PET-OMat-S (machine-learned potential) run on delta-tantalum nitride finished: cell volume V (Z = 4) = 86.28 Å³, volume per atom = 10.78 Å³